DFT results

We ran r2SCAN+D3(BJ) on SiO2 (space group P6322) and found that its unit cell volume (12 atoms) is 184.7 Å³.

We ran r2SCAN meta-GGA on HfTi2Mo2N5 (space group R-3m, No. 166) and found that its unit cell volume (hexagonal axes, Z = 3) is 304.9 Å³ and its volume per atom is 10.16 Å³.

We ran DFT (PBE) on ordered Sn0.5Ge0.5Te (space group Cm, No. 8) and found that its unit cell volume (8 atoms) is 244.7 Å³ and its volume per atom is 30.59 Å³.

We ran r2SCAN meta-GGA on BaMgAg (space group P4/nmm, No. 129) and found that its unit cell volume (6 atoms) is 191.6 Å³.

When In2Al5As4Sb3 (space group R3m) is calculated with PET-OMat-S (machine-learned potential), the unit cell volume (hexagonal axes) is 1173 Å³, the number of formula units Z is 3 and the volume per atom is 27.92 Å³.

We ran r2SCAN meta-GGA on Nb11Ta (space group Cmmm, No. 65) and found that its unit cell volume (Z = 2) is 432.6 Å³.

We ran MS2 on GaP (space group P6_3/mmc, No. 194) and found that its unit cell volume is 67.76 Å³ and its number of atoms in the cell is 4.

When TaRhPt (space group P6_3/mmc, No. 194) is calculated with revTPSS, the unit cell volume (6 atoms) is 92.21 Å³.

We ran r2SCAN meta-GGA on SnGe2N4 (space group P2_1/m, No. 11) and found that its unit cell volume (Z = 2) is 191.9 Å³.

When HfSn3Se8 (space group R-3m, No. 166) is calculated with MACE-MPA-0 (machine-learned potential), the unit cell volume (hexagonal axes) is 1012 Å³ and the number of atoms in the cell is 36.

We ran PBE+D3(BJ) on AlB5N6 (space group Amm2, No. 38) and found that its unit cell volume is 235.9 Å³ and its number of formula units Z is 2.

We ran DFT-LDA on TiGeO4 (space group I4_1/a, No. 88) and found that its unit cell volume (Z = 4) is 220.9 Å³.

We ran r2SCAN+rVV10 on AlSiS3 (space group P-31m, No. 162) and found that its unit cell volume is 195.9 Å³ and its number of formula units Z is 2.

We ran r2SCAN+rVV10 on K3Pu2Cl8 (space group Cmmm, No. 65) and found that its unit cell volume (Z = 2) is 700.2 Å³.

When AuIn2 (space group I4/mcm, No. 140) is calculated with r2SCAN meta-GGA, the unit cell volume is 266.3 Å³ and the number of formula units Z is 4.

We ran PET-OMat-S+D3(BJ) (machine-learned potential) on Mg3InAlS6 (space group R3m, No. 160) and found that its unit cell volume (hexagonal axes, Z = 3) is 713.9 Å³.